Calculated properties

Cs3RbCu2P2 [Pm] | r2SCAN+D3(BJ) | calculated band gap: 0.95 eV
LaTi15O24 [R-3, no. 148], u: 5.7, double counting: following, bands: pbesol, kelvin: 600 | PBEsol+DMFT at 600 K with U = 5.7 eV, paramagnetic | paramagnet's gap by DMFT: 0.7 eV | paramagnet's largest lasting local moment along one axis by DMFT: 0.96 μB | largest instantaneous local moment along one axis by DMFT: 1.33 μB
cristobalite-like GeSe2 [I-42d], interstitial Ge, in the growth that favours it most | r2SCAN+rVV10 with HSE06 band edges | formation energy with Fermi level at valence band top (charge -2): 5.53 eV
YMgFe4 [F-43m, no. 216] | r2SCAN | permittivity at 633 nm (ε1): -4.3 | permittivity at 633 nm (ε2): 17
Al2WO6 [P42/mnm, no. 136], temperature: 300 | r2SCAN | lattice thermal conductivity along c at 300 K by the Boltzmann equation in r2SCAN: 12.96 W/(m K)
BaBi2O4 [Cmcm, no. 63] | r2SCAN (remark: without LO-TO splitting) | highest zone-center phonon frequency: 515 cm⁻¹
Ti6ZnSb2 [P-62m, no. 189] | r2SCAN | unscreened plasma energy of free electrons: 2.30 eV | least unscreened plasma energy over polarisations: 1.37 eV | lowest plasmon: 16.97 eV | plasmonic quality −ε1/ε2 at 633 nm: 0.08 | sunlight absorbed by an opaque piece: 45 % | daylight through a 10 nm film: 26 %
HfTi2Pt4Sb4 [I-42m], (101) surface, ending in half a plane of Sb over Pt, from the bulk band edges | HSE06 | surface ionization energy: 4.98 eV